- La7Mo7O30 (R-3): r2SCAN+U (remark: the magnetic order is undecided) magnetic moment 3.00 μB per formula unit
- monoclinic Sc-Fe-Zn compound Sc2FeZn6 (No. 12): r2SCAN magnetic moment 0.00 μB per formula unit
- rhombohedral GeBr2 (No. 166): r2SCAN+D4 magnetic moment 0.00 μB per formula unit
- triclinic BiAu3(NO2)4(NO3)16 (No. 2): HSE06+D3 magnetic moment 0.00 μB per formula unit
- rhombohedral Sc2ON (No. 166): r2SCAN magnetic moment 0.00 μB per formula unit
- orthorhombic CsI2Br (No. 31): HSE06 magnetic moment 0.00 μB per formula unit
- SbBO3 (P21/c): PBEsol magnetic moment 0.00 μB per formula unit
- orthorhombic Pt-Ni compound PtNi7 (No. 65): TM (remark: another spin order may be lower) magnetic moment 5.11 μB per formula unit
- rhombohedral calcium tungsten oxide (Ca3WO6) (No. 148): HSE06 magnetic moment 0.00 μB per formula unit
- YbMnSi (Pnma): r2SCAN magnetic moment 0.00 μB per formula unit
- cubic Hg4Te3Se (No. 215): r2SCAN magnetic moment 0.00 μB per formula unit
- monoclinic Ag-Bi compound AgBi3 (No. 11): r2SCAN+rVV10 magnetic moment 0.00 μB per formula unit